According to AMSET without the carriers' screening of phonons (r2SCAN's bands fitted to HSE06's, with spin-orbit coupling), ordered SnSe0.5S0.5 (Pmc21, No. 26) has an AMSET carrier mobility at a p-type doping level of 10¹⁹ cm⁻³ and T = 600 K of 41 cm²/Vs.